Calculated properties

ordered Mg0.25Cd0.75O (space group P-4m2); MACE-MPA-0 (machine-learned potential); conventional cell volume: 125.5 Å³; number of atoms in the cell: 8; volume per atom: 15.69 Å³
AlGa6NSb6 (space group Imm2); r²SCAN; conventional cell volume: 715.5 Å³; number of atoms in the cell: 28
barium holmium oxide Ba3Ho4O9 (space group R32); r²SCAN+rVV10; conventional cell volume (hexagonal axes): 795.8 Å³; number of formula units Z: 3
calcium lanthanum bismuth oxide Ca2LaBiO6 (space group R-3); PBEsol; conventional cell volume (hexagonal axes, 30 atoms): 457.5 Å³; volume per atom: 15.25 Å³
zirconium niobium oxide Zr3NbO8 (space group P-43m); SCAN; conventional cell volume: 132.5 Å³; number of formula units Z: 1; volume per atom: 11.04 Å³
ordered Zn0.5Hg0.5S0.75Se0.25 (space group Pm); Stillinger-Weber (force field); conventional cell volume (8 atoms): 184.5 Å³; volume per atom: 23.07 Å³
HfGe2TiO8 (space group Cmm2); PBEsol; conventional cell volume: 249.9 Å³; number of formula units Z: 2; volume per atom: 10.41 Å³
niobium iron phosphide NbFeP (space group Pnma); PBEsol; conventional cell volume: 148.9 Å³; number of atoms in the cell: 12; volume per atom: 12.41 Å³
YFeGa3 intermetallic (space group Pm-3m); r²SCAN; conventional cell volume: 258.6 Å³; number of atoms in the cell: 15
GeSbTe3 (space group R3m); optB86b-vdW; conventional cell volume (hexagonal axes): 448.2 Å³; number of atoms in the cell: 15
barium cadmium bromide Ba2CdBr6 (space group P21/c); r²SCAN+rVV10; conventional cell volume: 588.2 Å³; number of atoms in the cell: 18
lithium lead fluoride LiPbF3 (space group R-3); r²SCAN+rVV10; conventional cell volume (hexagonal axes, Z = 6): 455.7 Å³; volume per atom: 15.19 Å³
Al4CdP4Se (space group R3m); PBEsol; conventional cell volume (hexagonal axes): 650.6 Å³; number of formula units Z: 3
WRh2Al intermetallic (space group P4/mmm); TM; conventional cell volume: 55.52 Å³; number of formula units Z: 1; volume per atom: 13.88 Å³
scandium zirconium oxide Sc2Zr2O7 (space group C2/m); rigid-ion Morse (force field); conventional cell volume (22 atoms): 331.2 Å³
CdSiP2 (space group Pca21); HSEsol; conventional cell volume (32 atoms): 664.6 Å³
R-Nb2O5 (space group C2/m); PBEsol; conventional cell volume (Z = 2): 194.1 Å³
TiO2 (space group P3121); PET-MAD-S 1.6+D3(BJ) (machine-learned potential); conventional cell volume (9 atoms): 176.4 Å³; volume per atom: 19.60 Å³
GdMo2Al4 intermetallic (space group I4/mmm); r²SCAN; conventional cell volume: 242.3 Å³; number of atoms in the cell: 14
KB3O5 (space group P212121); r²SCAN+rVV10; conventional cell volume: 404.3 Å³; number of atoms in the cell: 36; volume per atom: 11.23 Å³
FePd3Ni4 intermetallic (space group I4/mmm); HSE06; conventional cell volume: 211.1 Å³; number of formula units Z: 2
Al3InN2As2 (space group P3m1); PET-MAD-S 1.6 (machine-learned potential); conventional cell volume: 139.6 Å³; number of formula units Z: 1
cerium cobalt nickel antimonide CeCoNiSb2 (space group P4/nmm); SevenNet-l3i5 (machine-learned potential); conventional cell volume: 195.6 Å³; number of atoms in the cell: 10
iron palladium chloride FePdCl4 (space group C2/c); r²SCAN+U; conventional cell volume (24 atoms): 550.6 Å³